Simulation summary

Compound, Symmetry, Method, Result
iron tungsten nitride FeWN2, No. 194, HSE, smallest eigenvalue of the electron effective-mass tensor 0.57 mₑ; largest eigenvalue of the electron effective-mass tensor 0.65 mₑ; hole effective mass along the lightest direction 0.34 mₑ
paramontroseite VO2, Pnma, HSE, smallest eigenvalue of the electron effective-mass tensor 0.70 mₑ; largest eigenvalue of the electron effective-mass tensor 1.8 mₑ; electron effective mass for density of states calculations 0.65 mₑ; Nc at 300 K 1.3e+19 per cm³; effective hole mass 0.90 mₑ; hole effective mass along the lightest direction 0.40 mₑ
ruthenium oxide Ru2O5, No. 15, HSE, smallest eigenvalue of the electron effective-mass tensor 0.37 mₑ; largest eigenvalue of the electron effective-mass tensor 1.5 mₑ; electron effective mass for density of states calculations 1.4 mₑ; Nc at 300 K 4.4e+19 per cm³; effective hole mass 2.5 mₑ; hole effective mass along the lightest direction 1.7 mₑ